We ran r2SCAN meta-GGA on Zr4AgGa (space group I422, no. 97) and found that its resistivity ρ at 300 K is 103 uOhm cm.

We ran DFT (PBEsol) on Mn3FeCo4 (space group P4/mmm) and found that its resistivity ρ at 300 K is 11 uOhm cm.